Calculated properties

## F16Ge7 (Cc, monoclinic)
r²SCAN+rVV10 results
elastic constant C46: -0.8 GPa